Task: estimate the GGA-PBEsol result for Al6AsP3Sb2 [P1, no. 1].
Answer: unit cell volume (12 atoms) 281.2 Å³

Task: estimate the r²SCAN result for MnRuSi [P-62m, no. 189].
Answer: unit cell volume 121.0 Å³ and number of formula units Z 3

Q: What does BEEF-vdW give for antiperovskite Sc3InN [Pm-3m]?
A: The volume of the conventional unit cell (5 atoms) is 89.78 Å³.

Task: estimate the HSE result for Ga3Al2Bi2Sb3 [C2].
Answer: volume of the conventional unit cell 604.1 Å³ and number of formula units Z 2

Task: estimate the r²SCAN result for ZnTiN2 [I-42d].
Answer: volume of the conventional unit cell (Z = 4) 192.0 Å³

Q: What does r²SCAN+U give for KNaV2O6 [C2, no. 5]?
A: The cell volume V is 617.2 Å³ and the number of atoms in the cell is 40.

Task: estimate the r²SCAN result for Cs3Cu2Br9 [R-3c, no. 167].
Answer: unit cell volume (hexagonal axes) 2827 Å³, number of formula units Z 6 and volume per atom 33.66 Å³

Task: estimate the MACE-MPA-0 (machine-learned potential) result for MnFe3N4 [Pc, no. 7].
Answer: unit cell volume (Z = 2) 152.3 Å³ and volume per atom 9.520 Å³

Task: estimate the MACE-MPA-0 (machine-learned potential) result for Ga3AlSbAs3 [Amm2, no. 38].
Answer: unit cell volume (16 atoms) 402.0 Å³ and volume per atom 25.13 Å³

Q: What does GFN1-xTB (tight binding) give for Al4Ga2AsP5 [P1, no. 1]?
A: The volume of the unit cell (Z = 1) is 261.1 Å³.

Task: estimate the GGA-PBEsol result for NaNO2 [Imm2].
Answer: unit cell volume 107.0 Å³ and number of formula units Z 2

Task: estimate the PET-MAD-S 1.6 (machine-learned potential) result for cubic spinel Zn2GeO4 [Fd-3m, no. 227].
Answer: volume of the unit cell (56 atoms) 576.2 Å³

Q: What does HSE give for L12 PuAl3?
A: The unit cell volume (Z = 1) is 77.75 Å³ and the volume per atom is 19.44 Å³.

Q: What does PET-MAD-S 1.6+D3(BJ) (machine-learned potential) give for ZnInPS [Cm, no. 8]?
A: The unit-cell volume (Z = 2) is 180.4 Å³.

Task: estimate the r²SCAN result for InAlPAs [Cm, no. 8].
Answer: volume of the conventional unit cell (16 atoms) 386.3 Å³

Task: estimate the r²SCAN result for cementite (Fe3C) [Pnma, no. 62].
Answer: unit cell volume 153.9 Å³ and number of formula units Z 4